Within r2SCAN+D3(BJ), Ti3S5Te in P31m is found to have a cell volume of 186.5 Å³ and a number of atoms in the cell of 9. OsAl2 in I4/mmm was studied in r²SCAN, where its unit cell volume (Z = 2) equals 82.81 Å³. Within HSE06, Sr2Cu2BiSb in P-4m2 is found to have a unit cell volume (12 atoms) of 322.2 Å³. Within MS2, SrCd3Ga2 in P6/mmm is found to have a unit cell volume (Z = 1) of 140.0 Å³. YSc2Ga in Cmcm was studied in r²SCAN, where its unit cell volume (Z = 4) equals 388.0 Å³. Within LAK, ferroelectric LiNbO3 is found to have a volume of the unit cell (hexagonal axes, 30 atoms) of 324.6 Å³. Sr2LaNbO6 in R-3 was studied in SevenNet-l3i5 (machine-learned potential), where its unit cell volume (hexagonal axes) equals 470.4 Å³ and its number of formula units Z equals 3. LaPdMnGe2 in F222 was studied in HSE06, where its cell volume V equals 395.0 Å³, its number of formula units Z equals 4 and its volume per atom equals 19.75 Å³. ordered Sr0.2Ca0.8O in C2/m was studied in r2SCANh, where its unit-cell volume (20 atoms) equals 288.0 Å³ and its volume per atom equals 14.40 Å³. Within MACE-MPA-0 (machine-learned potential), Ga3AsSb2 in P3m1 is found to have a volume of the conventional unit cell (6 atoms) of 166.9 Å³. SbGaPAs in P3m1 was studied in PET-OMat-S (machine-learned potential), where its unit cell volume (Z = 1) equals 114.9 Å³ and its volume per atom equals 28.72 Å³. Within PBE, YScInN3 in I4mm is found to have a conventional cell volume of 158.5 Å³, a number of atoms in the cell of 12 and a volume per atom of 13.21 Å³.